Simulation summary

Within r²SCAN, geikielite (TiMgO3) (R-3, rhombohedral) is found to have an electron polaron level depth (E_CBM − ε_pol) of 1.69 eV, a self-trapping energy EST for electrons of 0.71 eV and a small electron polaron binding energy on a metal or metalloid site of 0.71 eV.